BaRa2Al3Si3H3 (space group R3, no. 146); PBEsol; calculated band gap E_g: 0.70 eV